Computed values

At the r2SCAN+rVV10 with HSE06 band edges level, substitutional N on the Se site (N(Se)) in As2Se2S (space group C2/m, No. 12) (4i site at (0.27, 0, 0.33), under the growth conditions most favorable for the defect) (remark: further charges may be stable) shows a defect formation energy ΔHD,q (q = +1, EF = EV) of 2.60 eV and a defect formation energy ΔHD,q (q = -1, EF = EV) of 2.79 eV.